First-principles data

## SnCaC2O6 in R-3
r²SCAN results
mean atomic volume: 13.2 Å^3/atom